Within r²SCAN, CuMgRhF<sub>6</sub> (No. 102) is found to have a m<sub>e</sub>* in the ab plane of 2.7 m0 and a c-axis electron effective mass of 20 m0.
Cs<sub>2</sub>Al<sub>2</sub>Sb<sub>2</sub>O<sub>7</sub> (No. 164) was studied in r²SCAN, where its m<sub>e</sub>* in the ab plane equals 0.63 m0 and its c-axis electron effective mass equals 1.4 m0.
CaEr<sub>2</sub>S<sub>4</sub> (No. 62) was studied in r²SCAN, where its effective electron mass in the b direction equals 0.27 m0, its m<sub>e</sub>* along a equals 0.57 m0 and its c-axis electron effective mass equals 1.2 m0.
SrAg<sub>2</sub>F<sub>4</sub> (No. 65) was studied in r²SCAN, where its c-axis electron effective mass equals 0.42 m0, its m<sub>e</sub>* along a equals 0.48 m0 and its effective electron mass in the b direction equals 0.48 m0.
matlockite-type GdOCl was studied in r²SCAN, where its m<sub>e</sub>* in the ab plane equals 1.9 m0.
Within r²SCAN, K<sub>2</sub>Co<sub>3</sub>S<sub>4</sub> (No. 69) is found to have a m<sub>e</sub>* along a of 0.79 m0, a c-axis electron effective mass of 1.3 m0 and an effective electron mass in the b direction of 2.2 m0.
KPtAtO<sub>6</sub> (No. 149) was studied in r²SCAN, where its m<sub>e</sub>* in the ab plane equals 4.0 m0 and its c-axis electron effective mass equals 2.0 m0.
Ca2CrNbO6 (P21/c) was studied in r2SCAN+U, where its effective electron mass in the b direction equals 0.65 m0, its m<sub>e</sub>* along a equals 0.83 m0 and its m<sub>e</sub>* (⊥ ab) equals 3.1 m0.
Within r2SCAN+U, LiNiMnO4 (Imma) is found to have a m<sub>e</sub>* along a of 1.7 m0, an effective electron mass in the b direction of 2.3 m0 and a c-axis electron effective mass of 4.1 m0.
C34H28O16 (P-1) was studied in r2SCAN+rVV10, where its m<sub>e</sub>* along a equals 0.88 m0.
Within r2SCAN+U, MnF<sub>3</sub> (No. 15) is found to have an effective mass of conduction electrons along a direction inclined 6° to the reciprocal lattice vector a* of 0.85 m0, a m<sub>e</sub>* at 6° from c of 2.9 m0 and an effective electron mass in the b direction of 4.3 m0.
BiInBr6 (C2) was studied in r2SCAN+rVV10, where its effective mass of conduction electrons along a direction inclined 10° to the reciprocal lattice vector a* equals 1.0 m0, its effective electron mass in the b direction equals 1.3 m0 and its m<sub>e</sub>* at 10° from c equals 1.8 m0.
Within r2SCAN+rVV10, C<sub>24</sub>H<sub>32</sub>CuN<sub>4</sub>O<sub>6</sub> (No. 2) is found to have an electron effective mass at 8° from [1−1−1] of 30 m0 and an electron effective mass at 2° from [1−11] of 33 m0.
Within r2SCAN+U+rVV10, NaLi<sub>2</sub>VBr<sub>6</sub> (No. 146) is found to have a m<sub>e</sub>* in the ab plane of 5.9 m0 and a c-axis electron effective mass of 4.2 m0.
MnTiO<sub>3</sub> (No. 2) was studied in r2SCAN+U, where its m<sub>e</sub>* along a equals 1.9 m0, its c-axis electron effective mass equals 13 m0 and its electron effective mass m* parallel to the reciprocal axis b* equals 20 m0.
Within r²SCAN, ScSbO<sub>4</sub> (No. 65) is found to have a m<sub>e</sub>* along a of 0.32 m0, a c-axis electron effective mass of 0.33 m0 and an effective electron mass in the b direction of 0.57 m0.
Ag<sub>2</sub>Cr<sub>3</sub>NbS<sub>8</sub> (No. 5) was studied in r²SCAN, where its effective mass of conduction electrons along a direction inclined 13° to the reciprocal lattice vector a* equals 0.38 m0, its effective electron mass in the b direction equals 0.92 m0 and its m<sub>e</sub>* at 13° from c equals 1.1 m0.
LaCuSnTeSe<sub>2</sub> (No. 63) was studied in r2SCAN+rVV10, where its effective electron mass in the b direction equals 0.42 m0, its m<sub>e</sub>* along a equals 0.44 m0 and its c-axis electron effective mass equals 2.2 m0.
Within r²SCAN, BaCuTeF (P4/nmm) is found to have a m<sub>e</sub>* in the ab plane of 0.25 m0 and a c-axis electron effective mass of 1.4 m0.
Within r2SCAN+rVV10, Ba<sub>3</sub>P<sub>2</sub>O<sub>2</sub>S<sub>6</sub> (No. 164) is found to have a m<sub>e</sub>* in the ab plane of 0.41 m0 and a c-axis electron effective mass of 1.4 m0.
Within r2SCAN+U, K<sub>2</sub>NiTeO<sub>6</sub> (No. 146) is found to have a m<sub>e</sub>* in the ab plane of 2.6 m0.
VP<sub>2</sub>O<sub>4</sub>Cl<sub>7</sub> (No. 2) was studied in r2SCAN+rVV10, where its c-axis electron effective mass equals 4.6 m0 and its electron mass 14° off the a-axis equals 49 m0.
Within r²SCAN, AuAsF<sub>6</sub> (No. 15) is found to have an electron effective mass at 7° from [10−1] of 0.55 m0, an electron effective mass at 8° from [101] of 0.98 m0 and an effective electron mass in the b direction of 1.1 m0.
Within r2SCAN+U, CsCoHP3O10 (C2) is found to have an effective electron mass in the b direction of 47 m0.
CsDy<sub>2</sub>CuS<sub>4</sub> (No. 63) was studied in r²SCAN, where its m<sub>e</sub>* along a equals 0.30 m0, its effective electron mass in the b direction equals 1.1 m0 and its c-axis electron effective mass equals 1.8 m0.
LaCeMo<sub>2</sub>O<sub>8</sub> (No. 82) was studied in r2SCAN+U, where its m<sub>e</sub>* in the ab plane equals 2.9 m0 and its c-axis electron effective mass equals 4.6 m0.
Within r²SCAN, CsCu2F7 (C2/c) is found to have a m<sub>e</sub>* along a of 16 m0 and a m<sub>e</sub>* (⊥ ab) of 27 m0.
Within r2SCAN+rVV10, CdSb<sub>2</sub>Se<sub>4</sub> (No. 12) is found to have an effective electron mass in the b direction of 0.15 m0, an electron effective mass at 9° from [101] of 0.27 m0 and an electron effective mass at 24° from [10−1] of 0.31 m0.
FrPH<sub>2</sub> (No. 59) was studied in r2SCAN+rVV10, where its effective electron mass in the b direction equals 0.30 m0, its c-axis electron effective mass equals 0.41 m0 and its m<sub>e</sub>* along a equals 0.44 m0.
Within r2SCAN+rVV10, LiCeEuSe<sub>3</sub> (No. 63) is found to have a m<sub>e</sub>* along a of 0.75 m0, an effective electron mass in the b direction of 1.0 m0 and a c-axis electron effective mass of 1.5 m0.
BaSn<sub>2</sub>Te<sub>3</sub> (No. 15) was studied in r2SCAN+rVV10, where its effective electron mass in the b direction equals 0.14 m0, its m<sub>e</sub>* at 5° from c equals 1.1 m0 and its effective mass of conduction electrons along a direction inclined 5° to the reciprocal lattice vector a* equals 2.3 m0.
Within r2SCAN+rVV10, Na2NdYSe4 (P2/m) is found to have an effective electron mass in the b direction of 0.46 m0, an electron mass 3° off the a-axis of 0.50 m0 and an electron effective mass at 3° from c* of 0.70 m0.